| formula | symmetry | theory | result |
|---|---|---|---|
| K$_2$LiScBr$_6$ | No. 87 | PBEsol | unit cell volume 572.8 Å³; number of atoms in the cell 20 |
| GeTiO$_3$ | No. 99 | SevenNet-l3i5 (machine-learned potential) | unit cell volume 67.87 Å³; number of atoms in the cell 5; volume per atom 13.57 Å³ |
| CdMn$_5$Te$_6$ | No. 12 | PBE | unit cell volume (Z = 2) 573.8 Å³; volume per atom 23.91 Å³ |
| InCrBr$_7$ | No. 2 | r²SCAN+U+rVV10 | unit cell volume 577.8 Å³; number of atoms in the cell 18 |
| K$_3$B$_6$O$_{10}$Br | No. 160 | r2SCAN | unit cell volume (hexagonal axes, 60 atoms) 784.8 Å³; volume per atom 13.08 Å³ |
| CaHfN$_2$ | No. 166 | PET-MAD-S 1.6 (machine-learned potential) | unit cell volume (hexagonal axes) 154.7 Å³; number of formula units Z 3 |
| AgNiZr$_2$F$_{11}$ | No. 12 | PBE+U | unit cell volume (Z = 2) 453.9 Å³ |
| RbCu3Se2 | P-3m1 | HSE06 | unit cell volume 175.0 Å³; number of formula units Z 1; volume per atom 29.17 Å³ |
| Ti4S3SeTe4 | P3m1 | rev-vdW-DF2 | unit cell volume (12 atoms) 275.3 Å³ |
| MgB$_2$H$_8$ | No. 164 | LDA | unit cell volume 91.46 Å³; number of atoms in the cell 11 |
| thortveitite-type In2Ge2O7 | C2/m | LDA | unit cell volume (Z = 2) 277.6 Å³ |
| CaYSi$_2$ | No. 38 | r2SCAN | unit cell volume 179.9 Å³; number of atoms in the cell 8 |
| delafossite LaCuO2 | R-3m | r2SCAN | unit cell volume (hexagonal axes) 216.9 Å³; number of formula units Z 3 |
| W$_2$MoGeSi$_5$ | No. 42 | PET-MAD-S 1.6 (machine-learned potential) | unit cell volume 489.0 Å³; number of formula units Z 4 |
| CdZnGeO4 | Imma | PBEsol | unit cell volume (Z = 4) 320.8 Å³; volume per atom 11.46 Å³ |
| ScZrRuCu | No. 44 | PET-OMat-S (machine-learned potential) | unit cell volume (Z = 2) 137.7 Å³; volume per atom 17.22 Å³ |
| orthorhombic As$_2$O$_5$ | - | AM05 | unit cell volume 347.2 Å³; number of formula units Z 4 |
| BAl$_2$Sb$_2$As | No. 156 | SevenNet-l3i5 (machine-learned potential) | unit cell volume 144.2 Å³; number of atoms in the cell 6 |
| AlIn$_3$Sb$_4$ | No. 215 | MACE-MPA-0 (machine-learned potential) | unit cell volume (8 atoms) 275.2 Å³; volume per atom 34.40 Å³ |
| cubic Ag$_2$O | - | r2SCAN | unit cell volume (6 atoms) 107.6 Å³ |
| Pt$_3$Au | No. 221 | MACE-MPA-0 (machine-learned potential) | unit cell volume 64.48 Å³; number of atoms in the cell 4 |
| Cs$_2$Te | No. 225 | r²SCAN+rVV10 | unit cell volume (Z = 4) 695.8 Å³ |
| TiPt$_7$ | No. 225 | r2SCAN | unit cell volume (Z = 4) 486.7 Å³ |
| Na$_3$Sm$_2$(BO$_3$)$_3$ | No. 5 | r2SCAN | unit cell volume (34 atoms) 393.0 Å³ |
| Rb$_4$Sm$_3$BiSe$_8$ | No. 166 | r²SCAN+rVV10 | unit cell volume (hexagonal axes, 48 atoms) 1507 Å³ |
| ZnZrO$_3$ | No. 161 | PBE | unit cell volume (hexagonal axes) 361.8 Å³; number of formula units Z 6; volume per atom 12.06 Å³ |
| WMo$_2$Se$_4$Te$_2$ | No. 187 | SCAN+rVV10 | unit cell volume 204.9 Å³; number of atoms in the cell 9 |
| AuPt | No. 59 | r²SCAN+SOC | unit cell volume 65.22 Å³; number of formula units Z 2; volume per atom 16.31 Å³ |
| AuCd$_3$ | No. 221 | r2SCAN | unit cell volume (4 atoms) 78.92 Å³ |
| BiSc$_4$Te$_3$ | No. 194 | r2SCAN | unit cell volume 417.6 Å³; number of formula units Z 2; volume per atom 26.10 Å³ |
| Y$_2$Pt$_2$In | No. 71 | HISS | unit cell volume (Z = 2) 218.5 Å³ |
| In4GaN4Bi | R3m | PBEsol | unit cell volume (hexagonal axes, 30 atoms) 548.0 Å³ |